Computed values

yttrium germanide YGe3 (Cmcm, No. 63)
functional: DFT-PBEsol
lowest zone-center optical phonon frequency (negative if imaginary): 59.91 cm⁻¹

HgSn7S8 (Pmc21), (010) surface
functional: r2SCAN+rVV10
E_surf: 0.31 J/m²